K4STe [R-3m] was studied in PET-OMat-S (machine-learned potential), where its cell volume V (hexagonal axes) equals 727.0 Å³ and its number of formula units Z equals 3.
Within DFT (r2SCAN), Rb2NaLiZn2Se4 [C222] is found to have a cell volume V of 513.4 Å³ and a number of formula units Z of 2.